Computed values

Sc3MnNi2 intermetallic in P4/mmm; GGA-PBEsol; conventional cell volume 92.30 Å³; number of atoms in the cell 6; volume per atom 15.38 Å³
nickel iridium germanide (NiIr2Ge6) in P4/mbm; r²SCAN; volume of the conventional unit cell 289.3 Å³; number of atoms in the cell 18
As1 Ga1 In2 P2 in Cm; GGA-PBEsol; cell volume V 266.3 Å³; number of atoms in the cell 12
CaAg intermetallic in Pm-3m; r²SCAN; unit cell volume (Z = 1) 50.08 Å³; volume per atom 25.04 Å³
hafnium copper germanide (Hf2CuGe2) in C2/m; r²SCAN; unit cell volume (Z = 4) 334.0 Å³
FeCo2Mg4 in I4/mmm; GGA-PBEsol; cell volume (Z = 2) 222.3 Å³
ordered Li0.5K0.5F in I-42d; GGA-PBE; cell volume (16 atoms) 237.3 Å³; volume per atom 14.83 Å³
Ca5Pt2Sn in I4/mcm; r²SCAN; cell volume V (Z = 4) 883.8 Å³; volume per atom 27.62 Å³
zinc gallium sulfide (Zn2Ga2S5) in P-3m1; LDA; volume of the conventional unit cell 150.4 Å³; number of atoms in the cell 9
Cl4 Te1 in C2/c; BLYP (remark: it relaxed far from the starting structure); conventional cell volume 10380 Å³; number of atoms in the cell 80
Al(NH3)PO4 in P3; r2SCAN+D4; unit cell volume (10 atoms) 114.9 Å³
calcium zirconium lead oxide (CaZrPb2O6) in P4mm; LDA+U; volume of the unit cell 145.2 Å³; number of formula units Z 1; volume per atom 14.52 Å³
Ge1 Sb2 Te4 in I-4m2; LDA; cell volume V 416.9 Å³; number of atoms in the cell 14
As1 Se1 Sn1 in Pnna; rev-vdW-DF2; unit cell volume (Z = 8) 698.4 Å³
gallium niobium oxide (GaNbO4) in I-4m2; PET-OMat-S+D3(BJ) (machine-learned potential); volume of the conventional unit cell (12 atoms) 150.7 Å³
TiRhCoAl intermetallic in P4mm; GGA-PBE; volume of the unit cell 53.59 Å³; number of atoms in the cell 4
Ga2 N1 P1 in P3m1; rSCAN (remark: doubtful: the cell isn't fully relaxed); unit cell volume (8 atoms) 124.5 Å³
mercury zinc selenide (HgZn2Se3) in Cc; r2SCANh; unit cell volume 591.8 Å³; number of atoms in the cell 24; volume per atom 24.66 Å³
CS2 in C2/c; rVV10; unit cell volume 305.2 Å³; number of formula units Z 4
chromium boride (CrB3) in R-3m; GGA-PBEsol; volume of the conventional unit cell (hexagonal axes) 186.5 Å³; number of atoms in the cell 24
Li3PuN3 in I4/mmm; r²SCAN; cell volume 321.4 Å³; number of atoms in the cell 28; volume per atom 11.48 Å³
cesium iodide (CsI) in Fm-3m; PET-OMAD-S (machine-learned potential); unit cell volume (8 atoms) 444.4 Å³
titanium tungsten silicide (TiWSi) in P3m1; r²SCAN; unit cell volume (3 atoms) 48.04 Å³; volume per atom 16.01 Å³
Pb(OH)I in Pnma; r²SCAN; volume of the unit cell (Z = 4) 353.8 Å³
KMn2O3(OH) in P21/m; r2SCAN+U+rVV10; unit cell volume (16 atoms) 175.4 Å³
Ca2 F2 O1 in P-3m1; HSE; unit-cell volume (Z = 1) 68.83 Å³
CaLaNi3 intermetallic in Aem2; r²SCAN; conventional cell volume (20 atoms) 367.6 Å³
sodium calcium lanthanum chloride (NaCaLaCl6) in P312; GGA-PBE; cell volume (Z = 1) 265.5 Å³
Heusler DyAg2In; r²SCAN; cell volume V (Z = 4) 332.8 Å³
titanium niobium nitride (Ti2NbN3) in P-3m1; MACE-MPA-0 (machine-learned potential); conventional cell volume (6 atoms) 59.79 Å³
Sm2O3 in P-3m1; PET-OMat-S (machine-learned potential); conventional cell volume 74.76 Å³; number of atoms in the cell 5; volume per atom 14.95 Å³
magnesium vanadium iodide (Mg2VI6) in P-31m; r2SCAN+D3(BJ); unit cell volume (Z = 1) 302.7 Å³